Pt2AgGa in P4/mmm by r²SCAN → formation energy relative to the convex hull 3 meV atom⁻¹, cohesive energy 4.70 eV atom⁻¹, N(E_F) 0.21 per eV per atom, bare electronic specific heat coefficient γ 2.00 mJ/(mol K²), D_calc 15.31 g/cm3, formation energy E_f calculated with spin–orbit coupling (SOC) -0.396 eV atom⁻¹
TaNbVWTe8 in Cm, +4.5% (100) biaxial strain, out-of-plane dimension fixed by PBEsol+DMFT → Sommerfeld coefficient 53.24 mJ/(mol K²)
La2CrPt3As4 in P-4m2 by r²SCAN → formation energy relative to the convex hull 103 meV atom⁻¹, cohesive energy 4.97 eV atom⁻¹, N(E_F) 0.32 per eV per atom, bare electronic specific heat coefficient γ 7.6 mJ/(mol K²), D_calc 10.15 g/cm3, formation energy E_f calculated with spin–orbit coupling (SOC) -0.969 eV atom⁻¹
(10-10) SrNiCu2 surface in R-3m, 3.6 Å slab by PBEsol+DMFT → Sommerfeld coefficient 18.104 mJ/(mol K²)
MnNi6Rh in P4/mmm by r²SCAN → formation energy relative to the convex hull 23 meV atom⁻¹, cohesive energy 4.66 eV atom⁻¹, N(E_F) 0.96 per eV per atom, bare electronic specific heat coefficient γ 18.16 mJ/(mol K²), D_calc 9.27 g/cm3
Heusler YPd2Pb in Fm-3m by r²SCAN → constant-volume heat capacity (Cv, 50 K) 60.4 J/(mol K), constant-volume heat capacity (Cv, 100 K) 85.6 J/(mol K), constant-volume heat capacity (Cv, 200 K) 95.6 J/(mol K), constant-volume heat capacity (Cv, 298 K) 98.0 J/(mol K), constant-volume heat capacity (Cv, 600 K) 99.2 J/(mol K), constant-volume heat capacity (Cv, 1000 K) 99.6 J/(mol K)
LuFeSi in P4/nmm by PBEsol+DMFT → Sommerfeld coefficient 6.582 mJ/(mol K²)
MoPd4 in I4/m by PBEsol+DMFT → Sommerfeld coefficient 12.070 mJ/(mol K²)